Simulation summary

Ir₅RhCo₁₀ (C222) | DFT-PBEsol | unit cell volume (32 atoms) 374.8 Å³
Ca₅Al₆V₄O₂₄ (I4₁22) | DFT-r2SCAN | unit cell volume (Z = 4) 1778 Å³
Gd₃Co₆Sn₅ (Immm) | PBE+U | volume of the unit cell 524.7 Å³ | number of atoms in the cell 28 | volume per atom 18.74 Å³
B₄PAsSb₂ (P3m1) | DFT-PBE | unit cell volume 123.9 Å³ | number of atoms in the cell 8 | volume per atom 15.49 Å³
V5Al (Cmmm) | DFT-PBEsol | volume of the unit cell 159.6 Å³ | number of atoms in the cell 12
NaICl₂ (P6₃/mmc) | DFT-r2SCAN | unit-cell volume (Z = 2) 256.7 Å³
Zr₄InGaC₂ (P6̄m2) | DFT-r2SCAN | volume of the conventional unit cell 141.6 Å³ | number of formula units Z 1
ZrRu₄Al₃ (P4/mmm) | DFT-HSE06 | volume of the conventional unit cell 113.3 Å³ | number of formula units Z 1 | volume per atom 14.16 Å³
Ni₁₉FeO₂₀ (C2/c) | r2SCAN+U | volume of the conventional unit cell 1472 Å³ | number of atoms in the cell 160 | volume per atom 9.200 Å³
Ag₁₂In₃Au (Im3̄m) | DFT-PBEsol | volume of the unit cell 558.3 Å³ | number of atoms in the cell 32
Pd₂ZrGa (Fm3̄m) | DFT-r2SCAN | unit cell volume (Z = 4) 263.5 Å³
TaW4Ge3Si7 (Cm) | DFT-PBEsol | unit cell volume (30 atoms) 420.3 Å³
hcp lanthanum metal (P6₃/mmc) | BLYP | cell volume V (2 atoms) 80.75 Å³
Zr6CoSb2 (P-62m) | DFT-PBE | volume of the conventional unit cell 191.8 Å³ | number of atoms in the cell 9
HfTi₂O₆ (Fddd) | DFT-r2SCAN | cell volume (72 atoms) 882.7 Å³
SbBP₂ (P3m1) | rev-vdW-DF2 | unit cell volume 239.9 Å³ | number of formula units Z 3 | volume per atom 20.00 Å³
Sr₂YBiO₂Te₃ (Cm) | DFT-HSE06 | volume of the unit cell 503.9 Å³ | number of atoms in the cell 18
GeS (R3m) | DFT-PBEsol | unit cell volume (hexagonal axes) 115.2 Å³ | number of atoms in the cell 6
AgMg₂GaS₄ (I4̄2m) | DFT-r2SCAN | cell volume V 353.7 Å³ | number of atoms in the cell 16
K₅AuBi₂ (R3̄m) | MACE-MPA-0+D3(BJ) (machine-learned potential) | unit cell volume (hexagonal axes) 881.2 Å³ | number of formula units Z 3 | volume per atom 36.72 Å³
MgSi₅ (P31m) | DFT-r2SCAN | unit-cell volume (78 atoms) 1558 Å³
PbCd₂SSe₂ (P3m1) | DFT-PBEsol | cell volume 278.9 Å³ | number of atoms in the cell 12
Hf4Zr2CS5 (Cm) | DFT-PBE | volume of the conventional unit cell (Z = 2) 405.2 Å³
USb (Fm-3m) | DFT-PBEsol | unit cell volume (8 atoms) 226.1 Å³
Al₂AsSb (P3m1) | PET-OMat-S+D3(BJ) (machine-learned potential) | volume of the unit cell 310.5 Å³ | number of formula units Z 3 | volume per atom 25.88 Å³
V₂Mn₃ (I4/mmm) | DFT-r2SCAN | unit cell volume (10 atoms) 137.4 Å³
Hg₂Pt₃O₈ (P6₃/mmc) | DFT-r2SCAN | cell volume V 355.7 Å³ | number of formula units Z 2
Cs₃SnTe₃ (C2/c) | r2SCAN+rVV10 | unit cell volume 2559 Å³ | number of formula units Z 8
lanthanum orthotantalate (Pbca) | r2SCANh | unit cell volume 661.9 Å³ | number of atoms in the cell 48 | volume per atom 13.79 Å³
Be2Si2AsP3 (C2) | r2SCANh | cell volume 274.2 Å³ | number of atoms in the cell 16
BaSb2 (P6/mmm) | r2SCAN+rVV10 | volume of the unit cell 107.9 Å³ | number of atoms in the cell 3
AuAsTe (Cm) | rVV10 | unit-cell volume (Z = 4) 313.6 Å³